LAMOX (La2Mo2O9) [P1], hole carriers
functional: HSE06 + spin-orbit coupling
remark: The holes are so heavy that they may hop rather than move in bands, which the calculation assumes
S (900 K, doping 1e+18 cm⁻³): 821 uV/K
S (900 K, doping 1e+19 cm⁻³): 622 uV/K
S (900 K, doping 1e+20 cm⁻³): 424 uV/K
S (900 K, doping 1e+21 cm⁻³): 224 uV/K

rock-salt indium monotelluride, +2.4% biaxial strain in the (111) plane, other dimensions held
functional: MACE-MPA-0 (machine-learned potential)
lowest zone-center optical phonon frequency (negative if imaginary): 51.72 1/cm

Ba3BN3 [P4/mmm], hole carriers
functional: r2SCAN + spin-orbit coupling
remark: The undoped crystal's own electrons and holes change the coefficient by 10 μV/K or more up to 10¹⁸ per cm³ at 600 K and up to 10¹⁹ at 900 K, and the second set's often at heavier doping and lower temperature too. Those values hang on the gap, and on giving electrons and holes the same relaxation time. r2SCAN usually makes a gap too narrow. HSE06 gives these bands a gap of 1.31 eV
S (300 K, doping 1e+18 cm⁻³): 561 uV/K
S (300 K, doping 1e+19 cm⁻³): 366 uV/K
S (300 K, doping 1e+20 cm⁻³): 193 uV/K
S (300 K, doping 1e+21 cm⁻³): 88 uV/K

AlPd3Ba3 [Cmcm]
functional: DFT (r2SCAN)
Ba 5d PDOS at E_F (states/eV/Ba atom): 0.65
Pd 4d PDOS at E_F (states/eV/Pd atom): 0.22
Al 3p PDOS at E_F (states/eV/Al atom): 0.88

Bi2AgLiS4 [P2/m], S vacancy (V_S), site 2m at 0.24 0 0.75
functional: r2SCAN with HSE06 band edges
remark: further charges may be stable
transition level (2+/0) above E_v: 0.42 eV
transition level (2+/0) below E_c: 0.77 eV

Mo3Fe2AgO12 [P-1]
functional: r2SCAN+U
stiffness matrix element C11: 128 GPa
stiffness matrix element C12: 29.1 GPa
stiffness matrix element C13: 31.9 GPa
stiffness matrix element C22: 139 GPa
stiffness matrix element C23: 20.5 GPa
stiffness matrix element C33: 80.0 GPa

Mg4Y2Ca3 [P-3m1]
functional: DFT (r2SCAN)
modulus of elasticity in shear: 18.1 GPa
E-modulus: 45.6 GPa
Poisson ratio: 0.26
density: 2.38 g/cm^3
bulk modulus B: 31.7 GPa
elastic anisotropy index Aᵁ: 2.4

amorphous Ga0.77Al0.23O1.5
functional: r2SCAN with HSE06's shift
remark: a learned potential made the glass
n(633 nm): 1.845

pyrite-type iridium dioxide, neutral O vacancy (V_O), O-rich
functional: DFT (r2SCAN)
formation energy before geometry optimization: 4.26 eV
total moment difference (final − initial): -2 Bohr magnetons

β-Al0.5Ga1.5O3/β-Al0.5In0.25Ga1.25O3 interface grown on β-Al0.5In0.25Ga1.25O3(010)
functional: a dielectric-dependent hybrid + spin-orbit coupling
conduction band offset of β-Al0.5In0.25Ga1.25O3 with respect to β-Al0.5Ga1.5O3: -0.223 eV
calculated bandgap of β-Al0.5Ga1.5O3: 5.390 eV
calculated bandgap of β-Al0.5In0.25Ga1.25O3: 5.135 eV

Be4Cd2Se3Te3 [P3m1], +0.8% biaxial strain in the (0001) plane
functional: hybrid DFT (HSE06)
strain perpendicular to the (0001) plane: -0.398 %

Ni2GaAl [Fm-3m]
functional: DFT (r2SCAN)
ε″ (interband, 0.5 eV): 1.8
ε″ (interband, 0.75 eV): 1.2
ε″ (interband, 1 eV): 1.5
ε″ (interband, 1.25 eV): 3.3
ε″ (interband, 1.5 eV): 4.1
ε″ (interband, 2 eV): 6.3

Sc7Rh2Bi2 [Imm2]
functional: DFT (r2SCAN)
DOS(E_F) (with SOC): 0.71 per eV per atom

Sr4SbTe2Cl(100) surface [I4/mmm], 13.0 Å film
functional: hybrid DFT (HSE06)
calculated smallest direct gap: 1.842 eV

SrTlSbI6 [P312]
functional: r2SCAN+rVV10
electron effective mass: 0.68 m0

UMg3N4 [I4/mmm]
functional: DFT (r2SCAN)
uranium 6d occupation number per atom: 2.2
occupied U 6d band centre relative to the VBM: -3.98 eV
uranium 5f occupation number per atom: 2.7
occupied U 5f band centre relative to the VBM: -1.99 eV
nitrogen 2p occupation number per atom: 4.3
occupied N 2p band centre relative to the VBM: -2.62 eV

rock-salt scandium monoselenide(110) surface, 9.5 Å film
functional: PET-MAD-S 1.6 (machine-learned potential)
surface energy σ: 0.94 J m⁻²

Pd14GaAl [P4/mmm]
functional: DFT (r2SCAN)
Pd 4d PDOS at E_F (states/eV/Pd atom): 1.02
Ga 4s PDOS at E_F (states/eV/Ga atom): 0.059
Ga 4p PDOS at E_F (states/eV/Ga atom): 0.20
Al 3p PDOS at E_F (states/eV/Al atom): 0.18

Au3Pt4 [R3]
functional: DFT (r2SCAN)
ΔH_f: 0.05 eV/atom

ZrMn2CaO6 [R3]
functional: r2SCAN+U
calcium electric field gradient (V_zz): 2.54 ×10²¹ V/m²
electric field gradient asymmetry η at the calcium nucleus: 0.00
Ca quadrupolar coupling constant C_Q (absolute value): 2.50 MHz
highest-frequency Ca NQR line: 0.536 MHz
zirconium electric field gradient (V_zz): 9.96 ×10²¹ V/m²
electric field gradient asymmetry η at the zirconium nucleus: 0.00

LaRu2Ge2B [P4/mmm]
functional: DFT (r2SCAN)
Re(ε) at 633 nm: 5.1
imaginary part of the relative permittivity at 633 nm: 12

tetragonal yttrium lithium fluoride, conduction-band electrons
functional: r2SCAN + spin-orbit coupling
remark: The electrons are so heavy that they may hop rather than move in bands, which the calculation assumes
peak τ-scaled power factor σS²/τ at room temperature: 8.0 ×10¹⁰ W/(m K² s)
peak τ-scaled power factor σS²/τ at 600 K: 7.6 ×10¹⁰ W/(m K² s)
peak τ-scaled power factor σS²/τ at 900 K: 8.0 ×10¹⁰ W/(m K² s)

CuNi2Zr2 [P4/mbm]
functional: DFT (r2SCAN)
Ni quadrupolar coupling constant C_Q (absolute value): 25.6 MHz
highest-frequency Ni NQR line: 13.0 MHz
copper electric field gradient (V_zz): 3.07 ×10²¹ V/m²
electric field gradient asymmetry η at the copper nucleus: 0.00
Cu quadrupolar coupling constant C_Q (absolute value): 16.3 MHz
highest-frequency Cu NQR line: 8.17 MHz

defect chalcopyrite Al2CdTe4 [I-4], substitutional Mg impurity at the Al site (Mg_Al), site 2c at 0 0.5 0.25
functional: r2SCAN+rVV10 with HSE06 band edges
remark: further charges may be stable
E_ZPL (electron capture, initial charge 0): 2.14 eV
Franck–Condon shift for electron capture at charge 0: 0.46 eV
mean phonon energy ħω for electron capture at q = 0: 18 meV
lower-bound estimate of the Huang–Rhys parameter S for electron trapping in charge state 0: 26.1
classical barrier for nonradiative electron capture in the 0 charge state: 1.52 eV
E_em (radiative e⁻ capture, initial charge 0): 1.68 eV